DFT results

r²SCAN+rVV10 predicts that Ba6P2ON (space group C2/m) has an energy above hull (E_hull) of 70 meV per atom, an E_coh of 4.14 eV per atom, a DOS at the Fermi level of 0.36 per eV per atom, a band-structure Sommerfeld coefficient γ_band of 8.4 mJ/(mol K²) and a calculated density of 5.17 g/cm^3.

DFT (r2SCAN) gives SrMnCoP2 (space group I-4m2) an energy above hull (E_hull) of 62 meV per atom, an E_coh of 4.16 eV per atom, a DOS at the Fermi level of 0.33 per eV per atom, a band-structure Sommerfeld coefficient γ_band of 3.90 mJ/(mol K²) and a calculated density of 4.93 g/cm^3.

DFT (r2SCAN) predicts that L12 PuPd3 has an energy above hull (E_hull) of 0.0 meV per atom, an E_coh of 4.60 eV per atom, a DOS at the Fermi level of 0.79 per eV per atom, a band-structure Sommerfeld coefficient γ_band of 7.40 mJ/(mol K²), a calculated density of 13.21 g/cm^3 and a formation enthalpy with spin-orbit coupling of -0.728 eV per atom. Experiment gives PuPd3 (Pm-3m) a Sommerfeld coefficient of 71.2 mJ/(mol K²) (AuCu3 type, heat capacity).

r²SCAN+rVV10 predicts that CsNiS (space group C2/m) has an energy above hull (E_hull) of 46 meV per atom, an E_coh of 3.76 eV per atom, a DOS at the Fermi level of 0.29 per eV per atom, a band-structure Sommerfeld coefficient γ_band of 2.04 mJ/(mol K²) and a calculated density of 4.76 g/cm^3.

DFT (r2SCAN) predicts that LaMgPt (space group P-62m) has an energy above hull (E_hull) of 0.0 meV per atom, an E_coh of 4.73 eV per atom, a DOS at the Fermi level of 0.79 per eV per atom, a band-structure Sommerfeld coefficient γ_band of 5.58 mJ/(mol K²), a calculated density of 8.43 g/cm^3 and a formation enthalpy with spin-orbit coupling of -0.942 eV per atom.

DFT (r2SCAN) predicts that ordered Ba0.5Sr0.5Rh2Sn (space group P-6m2) has an energy above hull (E_hull) of 53 meV per atom, an E_coh of 4.50 eV per atom, a DOS at the Fermi level of 0.60 per eV per atom, a band-structure Sommerfeld coefficient γ_band of 5.64 mJ/(mol K²), a calculated density of 7.44 g/cm^3 and a formation enthalpy with spin-orbit coupling of -0.486 eV per atom.

DFT (r2SCAN) gives Mg8Pd2Au (space group Immm) an energy above hull (E_hull) of 32 meV per atom, an E_coh of 2.72 eV per atom, a DOS at the Fermi level of 0.33 per eV per atom, a band-structure Sommerfeld coefficient γ_band of 8.5 mJ/(mol K²), a calculated density of 4.87 g/cm^3 and a formation enthalpy with spin-orbit coupling of -0.426 eV per atom.

DFT (r2SCAN) predicts that Au8In2Bi (space group P-1) has an energy above hull (E_hull) of 46 meV per atom, an E_coh of 3.19 eV per atom, a DOS at the Fermi level of 0.29 per eV per atom, a band-structure Sommerfeld coefficient γ_band of 7.5 mJ/(mol K²), a calculated density of 14.87 g/cm^3 and a formation enthalpy with spin-orbit coupling of -0.042 eV per atom.

DFT (r2SCAN) gives ZrTi6Sb6 (space group P6/mmm) an energy above hull (E_hull) of 0.0 meV per atom, an E_coh of 4.40 eV per atom, a DOS at the Fermi level of 0.40 per eV per atom, a band-structure Sommerfeld coefficient γ_band of 12.3 mJ/(mol K²), a calculated density of 7.09 g/cm^3 and a formation enthalpy with spin-orbit coupling of -0.627 eV per atom.

DFT (r2SCAN) gives Ca2Rh3Zn (space group R-3m) an energy above hull (E_hull) of 0.0 meV per atom, an E_coh of 4.16 eV per atom, a DOS at the Fermi level of 0.55 per eV per atom, a band-structure Sommerfeld coefficient γ_band of 7.80 mJ/(mol K²) and a calculated density of 7.13 g/cm^3.

DFT (r2SCAN) gives TaPd2Cu (space group I4/mmm) an energy above hull (E_hull) of 26 meV per atom, an E_coh of 5.33 eV per atom, a DOS at the Fermi level of 0.44 per eV per atom, a band-structure Sommerfeld coefficient γ_band of 4.20 mJ/(mol K²), a calculated density of 13.08 g/cm^3 and a formation enthalpy with spin-orbit coupling of -0.320 eV per atom.

DFT (r2SCAN) predicts that WMnFe (space group Imma) has an energy above hull (E_hull) of 142 meV per atom, an E_coh of 5.15 eV per atom, a DOS at the Fermi level of 0.87 per eV per atom, a band-structure Sommerfeld coefficient γ_band of 6.18 mJ/(mol K²), a calculated density of 12.75 g/cm^3 and a formation enthalpy with spin-orbit coupling of 0.147 eV per atom.

DFT (r2SCAN) gives Sr4NiRh2C5 (space group C2/m) an energy above hull (E_hull) of 17 meV per atom, an E_coh of 5.29 eV per atom, a DOS at the Fermi level of 0.39 per eV per atom, a band-structure Sommerfeld coefficient γ_band of 11.2 mJ/(mol K²) and a calculated density of 5.03 g/cm^3.

DFT (r2SCAN) gives CaNiZn (space group P6_3/mmc) an energy above hull (E_hull) of 72 meV per atom, an E_coh of 2.91 eV per atom, a DOS at the Fermi level of 0.49 per eV per atom, a band-structure Sommerfeld coefficient γ_band of 3.51 mJ/(mol K²) and a calculated density of 4.65 g/cm^3.

DFT (r2SCAN) gives LaCoRuP2 (space group I-4m2) an energy above hull (E_hull) of 20 meV per atom, an E_coh of 5.41 eV per atom, a DOS at the Fermi level of 0.37 per eV per atom, a band-structure Sommerfeld coefficient γ_band of 4.40 mJ/(mol K²) and a calculated density of 7.08 g/cm^3.

DFT (r2SCAN) predicts that BiGaSbO6 (space group P-31c) has an energy above hull (E_hull) of 72 meV per atom, an E_coh of 4.27 eV per atom, a DOS at the Fermi level of 0.23 per eV per atom, a band-structure Sommerfeld coefficient γ_band of 4.86 mJ/(mol K²), a calculated density of 7.46 g/cm^3 and a formation enthalpy with spin-orbit coupling of -1.456 eV per atom.